Calculated properties

Si–N–O–H glass (53 at.% Si, 26 at.% N, 8 at.% O and 13 at.% H, mass density 2.185 g cm⁻³); r²SCAN+rVV10 (remark: a learned potential made the glass); vibrational entropy at 300 K: 1.64 k_B per atom; zero-point energy (ZPE): 108 meV/atom
amorphous Ge48Te34Se18; r²SCAN+rVV10 (remark: a learned potential made the glass); vibrational entropy at 300 K: 5.26 k_B per atom; zero-point energy (ZPE): 22.7 meV/atom
amorphous Si84Al16 oxynitride with 59% N; r²SCAN+rVV10 (remark: a learned potential made the glass); vibrational entropy at 300 K: 1.34 k_B per atom; zero-point energy (ZPE): 107 meV/atom
BNH glass (atomic ratio B:N:H = 51:41:8, mass density 2.849 g cm⁻³); r²SCAN+rVV10 (remark: a learned potential made the glass); vibrational entropy at 300 K: 0.636 k_B per atom; zero-point energy (ZPE): 158 meV/atom